Computed values

Calculations on the (211) surface of LaPd2O4 (space group I41/a) with r²SCAN (remark: on (211), next to O and Pd) yield an Ea(H₂* dissociation, r2SCAN) of 0.19 eV, a r2SCAN final-state (FS) energy of H₂ split into neighbouring adsorbates of -1.47 eV and a transition-state energy ETS for dissociative adsorption of H₂ (r²SCAN) of -0.53 eV. Calculations on Ta₅Mn₄P₄ (space group No. 87) with r²SCAN yield a total DOS at the Fermi energy calculated with SOC of 0.50 per eV per atom and a cohesive energy with SOC of 5.64 eV/atom. With r²SCAN, we obtain for La₂Pd₆Si (space group No. 164) an unscreened Drude plasma energy of 3.68 eV, a lowest principal unscreened plasma frequency of 2.83 eV, a lowest volume plasmon energy Ep of 10.83 eV, a solar absorptance αs (opaque) of 46 %, a visible light transmission (VLT) through a 10 nm film of 24 % and a hyperbolic spectral bandwidth Δ(ħω) of 0.00 eV. Calculations on Ag₄SnP₁₀ (space group No. 160) (at 600 kelvin) with r²SCAN yield a 50% thermal conductivity accumulation frequency of 34 cm⁻¹ and a 90% thermal conductivity accumulation frequency of 135 cm⁻¹. With r2SCAN with HSE06 band edges, we obtain for Br on Se's site in RuMo2Se4 (space group P-1) (site 2i at 0.28 0.79 0.78) a transition level ε(+/0) measured from the VBM of 0.88 eV and a transition level ε(+/0) measured down from the CBM of 0.03 eV. With r2SCAN+rVV10, we obtain for Cs₂Li₂GeCl₆ (space group No. 12) a ΔE_hull of 84 meV atom⁻¹, a cohesive energy per atom of 3.36 eV/atom and a ρ_calc of 2.98 g/cm3. Calculations on LaPdGeSi₂ (space group No. 107) with r²SCAN yield a mean Bader effective charge QB of La of 1.57 e, a mean Bader effective charge QB of Pd of -1.11 e, a mean Bader effective charge QB of Ge of -0.53 e and a mean Bader effective charge QB of Si of 0.04 e. With r²SCAN, we obtain for Sc₅Rh₄Pd (space group No. 123) a hyperbolic spectral bandwidth Δ(ħω) of 0.00 eV and an interband ε2 averaged over 800–2500 nm of 33. Calculations on NiSi on β-Ga2O3(001) with r2SCAN with HSE06 band edges (remark: this method failed its lab check) yield an electron Schottky barrier of 0.51 eV and a hole Schottky barrier of 3.67 eV. With DD-RSH-CAM, we obtain for Se vacancy in Cu2Ga2Se3S (space group C2) (site 2a at 0 0.74 0) (remark: further charges may be stable) a transition level ε(2+/0) measured from the VBM of 0.45 eV, a transition level ε(2+/0) measured down from the CBM of 1.63 eV, a transition level ε(0/2-) measured from the VBM of 1.75 eV and a transition level ε(0/2-) measured down from the CBM of 0.32 eV. Calculations on Ca3Pt4Si2 (space group C2/m) with r²SCAN yield a V/N of 20 Å³/atom. Calculations on Y2TeS (space group R3m) with r²SCAN yield a net magnetization of 0.0 μ_B/atom.